Simulation summary

Formula  Symmetry  experiment  Method  Result
FeN<sub>3</sub>Sr<sub>3</sub>  P6<sub>3</sub>/m, hexagonal  -  DFT (r2SCAN)  shear modulus 36.2 GPa; Young's modulus 90.6 GPa; Poisson ratio 0.25; density 4.52 g/cm³; hydrostatic bulk modulus 58.9 GPa; universal anisotropy index 0.12
AsGeSe  C2/m, monoclinic  AsGeSe (orthorhombic): density = 5.03 g/cm³ (calculated from X-ray cell)  r²SCAN+rVV10  shear modulus 16.9 GPa; Young's modulus 41.9 GPa; Poisson ratio 0.24; density 5.04 g/cm³; hydrostatic bulk modulus 23.4 GPa; universal anisotropy index 4.6
Ti5WCo4  P4/mmm  -  DFT (r2SCAN)  shear modulus 77.8 GPa; Young's modulus 202 GPa; Poisson ratio 0.30; density 7.87 g/cm³; hydrostatic bulk modulus 166 GPa; universal anisotropy index 0.06
C<sub>8</sub>H<sub>24</sub>FeGe<sub>4</sub>N<sub>2</sub>S<sub>10</sub>  I-4, tetragonal  -  r²SCAN+rVV10  shear modulus 9.7 GPa; Young's modulus 25.0 GPa; Poisson ratio 0.28; density 2.18 g/cm³; hydrostatic bulk modulus 19.0 GPa; universal anisotropy index 0.60
Al<sub>4</sub>GeS<sub>4</sub>  Pa-3, cubic  -  DFT (r2SCAN)  shear modulus 33.4 GPa; Young's modulus 79.4 GPa; Poisson ratio 0.19; density 2.68 g/cm³; hydrostatic bulk modulus 42.5 GPa; universal anisotropy index 0.13
Mo<sub>3</sub>Ti  Immm, orthorhombic  -  DFT (r2SCAN)  shear modulus 86 GPa; Young's modulus 230 GPa
IrRh<sub>6</sub>Ta  P4/mmm, tetragonal  -  DFT (r2SCAN)  shear modulus 158 GPa; Young's modulus 402 GPa; Poisson ratio 0.27; density 14.5 g/cm³; hydrostatic bulk modulus 293 GPa; universal anisotropy index 0.27
HgMg<sub>2</sub>Sb<sub>4</sub>Zn  Pc, monoclinic  -  DFT (r2SCAN)  shear modulus 21 GPa; Young's modulus 53 GPa